When C on the O site in YScO<sub>2</sub>(O<sub>2</sub>) in Cm (2a (0.78, 0, 0.66)) is calculated with r2SCAN with HSE06 band edges, the ZPL energy for hole capture by the 0 charge state is 2.85 eV, the Franck–Condon relaxation energy on hole trapping by the 0 charge state is 1.40 eV, the average phonon energy for hole capture in charge state 0 is 78 meV, the crossing-point barrier for nonradiative multiphonon hole capture by the center in charge state 0 is 0.37 eV, the emission peak energy for radiative hole capture in charge state 0 is 1.45 eV and the luminescence band width at room temperature for capture of a hole by the defect with charge 0 is 0.82 eV.
When a F vacancy in DyOF in R-3m is calculated with r2SCAN with HSE06 band edges (remark: further charges may be stable), the ZPL energy for hole capture by the 0 charge state is 5.10 eV.